Simulation summary

Calculations on CaAu12 (I4/mmm) with r²SCAN yield a states at Fermi level with spin-orbit coupling of 0.25 per eV per atom.
Calculations on Sr2MgSn2 (C2/m) with r²SCAN yield a states at Fermi level with spin-orbit coupling of 0.11 per eV per atom.
Calculations on PdAgAu₂ (#123) with r²SCAN yield a states at Fermi level with spin-orbit coupling of 0.36 per eV per atom.
Calculations on Ba₃SrIr₂O₉ (#164) with r²SCAN yield a states at Fermi level with spin-orbit coupling of 0.20 per eV per atom.
With r2SCAN+rVV10, we obtain for RbPtUSe₃ (#63) a states at Fermi level with spin-orbit coupling of 0.46 per eV per atom.
Calculations on Ba7RhAu3 (Cm) with r²SCAN yield a states at Fermi level with spin-orbit coupling of 0.62 per eV per atom.
With r2SCAN+rVV10, we obtain for TlPbH2Cl8 (P-1) a states at Fermi level with spin-orbit coupling of 0.14 per eV per atom.
With r²SCAN, we obtain for TaRu₃ (#139) a states at Fermi level with spin-orbit coupling of 0.98 per eV per atom and a cohesive energy with spin-orbit coupling of 6.64 eV/atom.
Calculations on Mg₂TiIr₃ (#65) with r²SCAN yield a states at Fermi level with spin-orbit coupling of 0.25 per eV per atom and a cohesive energy with spin-orbit coupling of 5.24 eV/atom.
Calculations on Tm₅Ir₃ (#193) with r²SCAN yield a states at Fermi level with spin-orbit coupling of 0.52 per eV per atom.
With r²SCAN, we obtain for Y₂MgSn₂ (#127) a states at Fermi level with spin-orbit coupling of 0.30 per eV per atom.
With r²SCAN, we obtain for Mg₃Au₂Sn (#123) a states at Fermi level with spin-orbit coupling of 0.32 per eV per atom.